First-principles data

Within r2SCAN+rVV10, BaAsSe₃ (No. 14) is found to have a conventional cell volume of 601.2 Å³ and a number of formula units Z of 4.
Ga₄SbP₃ (No. 215) was studied in PBEsol, where its conventional cell volume equals 176.2 Å³ and its number of atoms in the cell equals 8.
VReO6 (P1) was studied in r2SCAN+rVV10, where its conventional cell volume (Z = 1) equals 95.28 Å³ and its volume per atom equals 11.91 Å³.
Within r2SCAN+rVV10, Ba₂GaTe₄ (barium gallium telluride) (No. 11) is found to have a conventional cell volume of 508.8 Å³ and a number of atoms in the cell of 14.
Within HSE06, MgCd₄Se₂Te₃ (No. 119) is found to have a conventional cell volume (20 atoms) of 641.3 Å³.
W₃Ge₂Si₄ (No. 12) was studied in PET-MAD-S 1.6 (machine-learned potential), where its conventional cell volume equals 250.3 Å³, its number of formula units Z equals 2 and its volume per atom equals 13.91 Å³.
Ti2SiGe (Pmmm) was studied in PBEsol, where its conventional cell volume (4 atoms) equals 59.38 Å³.
Within vdW-DF2, SrZrN₂ (strontium zirconium nitride) (No. 166) is found to have a conventional cell volume (hexagonal axes, 12 atoms) of 187.0 Å³.